1. Zn$_2$Pt$_3$Sr (space group P6/mmm, #191): r2SCAN (ρλ)_max (worst transport axis) 22.0 ×10⁻¹⁶ Ω m²
2. NiZrP$_2$ (space group Pnma, #62): r2SCAN (ρλ)_max (worst transport axis) 24.8 ×10⁻¹⁶ Ω m²